First-principles data

| compound | space group | method | remark | total magnetic moment per formula unit [μB] |
|---|---|---|---|---|
| Fe2Co4Si3Ge | Pmm2 | OFR2 | another spin order may be lower | 4.68 |
| sulvanite-type copper niobium sulfide | P-43m | HSE06 hybrid DFT | - | 0.00 |
| HfTaGaC | P63mc | r2SCAN meta-GGA | - | 0.00 |
| HfMo2O6 | P21/c | r2SCAN meta-GGA | - | 0.00 |
| LiMgP | P4/nmm | r2SCAN meta-GGA | - | 0.00 |
| FeVN2Br2 | P-6m2 | PBE+D2 | another spin order may be lower | 4.49 |
| L10 IrMn | P4/mmm | DFT (PBE) | - | 0.00 |
| BaSn30MoSe32 | P1 | r2SCAN+rVV10 | - | 0.00 |
| NiPd2 | P-3m1 | r2SCAN meta-GGA | - | 0.00 |
| rubidium calcium trichloride | R-3c | r2SCAN+rVV10 | - | 0.00 |
| double perovskite Cs2BiCuBr6 | - | r2SCAN meta-GGA | - | 0.00 |
| BaCaF4 | I41/amd | r2SCAN+U | - | 0.00 |
| MgV3O7 | Pnma | r2SCAN+U | the magnetic order is undecided | 0.00 |
| CoPt8 | I4/mmm | r2SCAN meta-GGA | - | 4.60 |
| KNaSrTeI2 | Ibam | r2SCAN+rVV10 | - | 0.00 |
| Ru3NiCo3 | R3m | r2SCAN meta-GGA | another spin order may be lower | 7.54 |
| NiRh2S4 | Fd-3m | r2SCAN meta-GGA | the magnetic order is undecided | 0.00 |
| Sn4As2Te | R-3m | r2SCAN meta-GGA | - | 0.00 |
| Cs2K2MgIn2As4 | Pccm | r2SCAN meta-GGA | - | 0.00 |
| W10O29 | P2/m | vdW-DF2 | - | 0.00 |
| Mn3Fe5B4 | Cmmm | r2SCAN meta-GGA | - | 0.00 |
| In3TiSn2O6 | C2/c | HISS | another spin order may be lower | 1.52 |
| LaBi | Fm-3m | r2SCAN+rVV10 | - | 0.00 |
| rock-salt ytterbium(II) sulfide | Fm-3m | r2SCAN meta-GGA | - | 0.00 |